Calculated properties

Y₃LaTe₄F₄ (P2/m, No. 10); PET-MAD-S 1.6 (machine-learned potential) (remark: doubtful: the cell and its end members may not have kept one structure); ΔE_mix vs. R3̄m LaTeF and R3̄m YTeF 47.80 meV per atom